Computed values

With r²SCAN+U shifted to the HSE06 gap, we obtain for Rb2U3WO12 (C2/m) an onset of direct absorption at 1 per μm of 2.91 eV, a calculated onset above band gap of 0.01 eV, an onset of direct absorption at 10 per μm of 4.52 eV, a direct absorption at 589 nm of 0.00 per μm and an efficiency of an ideal solar cell 0.5 μm thick by direct absorption of 0.8 %.
Calculations on a Cr vacancy in CrO$_{3}$ (chromic anhydride) (Ama2) with DFT-HSE06 yield a transition level above valence band (+1/0) of 1.09 eV, a transition level below conduction band (+1/0) of 2.33 eV, a transition level above valence band (0/-1) of 2.52 eV, a transition level below conduction band (0/-1) of 0.89 eV, a transition level above valence band (-1/-2) of 2.79 eV and a transition level below conduction band (-1/-2) of 0.62 eV.
Calculations on the (11$\bar{2}$0) facet of Cu$_{2}$KNaTe$_{2}$ (P$\bar{3}$m1) (4.4 Å film) with SCAN+rVV10 yield a surface ionization energy of 4.3 eV.
Calculations on Lu3HfPt4Sn4 (P-62m) with DFT-r2SCAN yield a shear modulus of 65 GPa and a Young's modulus of 167 GPa.
With DFT-r2SCAN, we obtain for CaB4Se7 (Pmn21) a volume of 19 Å³/atom.
With DFT-r2SCAN, we obtain for CoMnPtTi (Pmmm) a site moments (Ti) of -0.71 μB, a site moments (Mn) of 3.55 μB, a site moments (Co) of 1.55 μB and a site moments (Pt) of 0.10 μB.
Calculations on HgZn3Se2Te2 (R3m) with DFT-r2SCAN yield a calculated gap between filled and empty levels of 0.044 eV.
Calculations on BaBiCuSb (P4/nmm) with r²SCAN+rVV10 yield a mean Bader basin volume (Ba) of 28.1 Å³, a mean Bader basin volume (Cu) of 15.9 Å³, a mean Bader basin volume (Bi) of 40.0 Å³ and a mean Bader basin volume (Sb) of 34.2 Å³.